First-principles data

crystal	symmetry	functional	result
L21 AlHfNi<sub>2</sub>	-	LDA	unit-cell volume 211.8 Å³; number of formula units Z 4
AlB<sub>3</sub>N<sub>3</sub>P	Imm2	rev-vdW-DF2	unit-cell volume (16 atoms) 240.8 Å³
ordered Mg<sub>0.25</sub>Zn<sub>0.75</sub>S<sub>0.5</sub>Te<sub>0.5</sub>	C2	r²SCAN	unit-cell volume 394.5 Å³; number of atoms in the cell 16
Pb	Fm-3m	B3LYP	unit-cell volume 132.5 Å³; number of atoms in the cell 4
Al2Cu	P-3m1	LDA	unit-cell volume (Z = 2) 84.20 Å³
Y3LuN4	Pm-3m	GGA-PBE	unit-cell volume (Z = 1) 115.2 Å³
Pt<sub>2</sub>EuSi<sub>2</sub>	I4/mmm	r²SCAN	unit-cell volume (10 atoms) 178.1 Å³; volume per atom 17.81 Å³
RhCrV<sub>2</sub>Ta<sub>2</sub>	P-1	r²SCAN	unit-cell volume 176.1 Å³; number of formula units Z 2; volume per atom 14.68 Å³